Simulation summary

Formula & Symmetry & System & Method & Remark & Result \\
\hline
hafnium titanium oxide (Hf$_{2}$TiO$_{6}$) & P321 & - & r²SCAN & - & formation energy per atom -3.62 eV per atom \\
Fr$_{3}$Rb$_{2}$AtO$_{6}$ & C2/m & - & r²SCAN & - & closest At–O contact distance 2.02 Å; closest Rb–O contact distance 2.90 Å; closest Fr–O contact distance 2.98 Å \\
Fe2Co3Zn & Cmmm & - & r²SCAN & - & total magnetic moment per atom 1.79 μB/atom \\
W$_{2}$Si$_{3}$Ge & Amm2 & - & optB88-vdW & - & DOS within ~0.2 eV of E$_{F}$ 0.120 states/eV per atom \\
Zr$_{2}$TiS$_{2}$Se$_{4}$ & P3m1 & - & r²SCAN+rVV10 & - & volume per atom 23.5 Å3/atom \\
TiTaMn6 & Pmm2 & - & r²SCAN & - & decomposition energy (negative if stable) 67 meV/atom; density of states at the Fermi energy 0.40 per eV per atom \\
cesium gold fluoride (Cs$_{2}$AuF$_{4}$) & P4/mmm & - & r²SCAN & - & volume per atom 25.4 Å3/atom \\
RhPtGe2 & P21/m & - & r²SCAN & - & partial DOS of Rh 4d states at E$_{F}$ per eV and Rh atom 0.16; partial DOS of Pt 5d states at E$_{F}$ per eV and Pt atom 0.087; partial DOS of Ge 4s states at E$_{F}$ per eV and Ge atom 0.023; partial DOS of Ge 4p states at E$_{F}$ per eV and Ge atom 0.11 \\
rubidium zirconium arsenide (Rb$_{2}$ZrAs$_{2}$) & Ibam & - & r²SCAN+rVV10 & - & As 4p-band center vs. VBM (occupied states) -1.58 eV \\
SrRu2O6 & P-31m & Sr 3d5/2 core level & HSE & - & E$_{B}$ measured from E$_{VBM}$ 129.76 eV \\
film of Rh (001) on polar orthorhombic hafnia-structured ZrO$_{2}$ (210) & - & - & r²SCAN+rVV10 with HSE06 band edges & - & n-type SBH 2.29 eV \\
strontium cobalt iridium germanide (SrCoIrGe$_{2}$) & I$\bar{4}$m2 & - & r²SCAN & - & principal component of the electric field gradient at the strontium site -4.97 ×10²¹ V/m²; EFG asymmetry (Sr) 0.01; unsigned quadrupole coupling constant (QCC) of Sr 36.6 MHz; highest pure quadrupole resonance frequency of strontium 6.10 MHz; principal component of the electric field gradient at the cobalt site -3.82 ×10²¹ V/m²; EFG asymmetry (Co) 0.07 \\
calcium aluminum arsenide (Ca$_{11}$AlAs$_{9}$) & Iba2 & - & r²SCAN & - & distance to the convex hull 0.0 meV/atom; cohesive energy 3.84 eV per atom; volumetric mass density 3.66 g cm⁻³ \\
Ho2CoGe2 & C2/m & - & r²SCAN & - & principal component of the electric field gradient at the cobalt site 5.53 ×10²¹ V/m²; EFG asymmetry (Co) 0.92; unsigned quadrupole coupling constant (QCC) of Co 56.2 MHz; highest pure quadrupole resonance frequency of cobalt 10.9 MHz \\
Rb$_{2}$CdI$_{2}$Cl$_{2}$ & Ama2 & - & r²SCAN+rVV10 & - & effective electron mass in the a direction 0.43 m_0; electron effective mass along [001] 0.47 m_0; electron m* (∥ b) 0.58 m_0 \\
tin tantalum vanadium oxide (SnTaV$_{3}$O$_{12}$) & R3c & - & r²SCAN + SOC & - & valence-band spin-splitting energy 0.00 meV; conduction-electron spin splitting 7 meV; linear spin-splitting coefficient of the conduction band 0.06 eV Å \\
Y-Co compound Y$_{3}$Co$_{8}$ & Im$\bar{3}$m & - & r²SCAN & - & number of electrons outside the atoms per formula unit 0.26 \\
L12 Ag$_{3}$Mg & - & - & vdW-DF3-opt1 & - & softest optical mode frequency at q = 0 (negative if unstable) 102.9 cm-1 \\
amorphous Ge$_{27}$Sb$_{25}$S$_{24}$Se$_{24}$ & - & - & r²SCAN with HSE06's shift & a learned potential made the glass; this method failed a lab check: Tauc gap, between like materials & calculated Tauc band gap 0.935 eV \\
Cu$_{2}$ZnGeSe$_{2}$S$_{2}$ & Pmn2$_{1}$ & - & HSE & - & high-frequency dielectric constant 7.15; index of refraction 2.67; n$_{max}$ − n$_{min}$ 0.040; R (below E$_{g}$) 0.207; electronic dipole polarizability 25.8 Å³ per formula unit \\
Ru-Mo compound RuMo$_{3}$ & P2$_{1}$/m & - & r²SCAN & - & average Ru-site bond length (12 nearest neighbors) 2.748 Å \\
NiPt3Si8 & Pm-3m & - & MACE-MPA-0 (machine-learned potential) & - & softest optical mode frequency at q = 0 (negative if unstable) 38.62 cm-1 \\
Mg-Cu-Al compound MgCuAl & Cmcm & - & r²SCAN & - & lattice parameter a 4.056 Å; cell length b 9.446 Å; cell parameter along the c axis 5.088 Å; volumetric mass density 3.913 g cm⁻³; avg. NN distance r$_{NN}$ 2.562 Å \\
manganese rhodium germanide (Mn$_{2}$RhGe) & F$\bar{4}$3m & - & r²SCAN & - & reflectance trough wavelength 590 nm; reflectance at the dip 41 % \\